Simulation summary

| Formula | Space group | Method | Net moment per formula unit [μB] |
|---|---|---|---|
| triclinic SnHf10O21 | P-1 | DFT (r2SCAN) | 0.00 |
| BaCu2O4 | Imma | r2SCAN+U | 0.00 |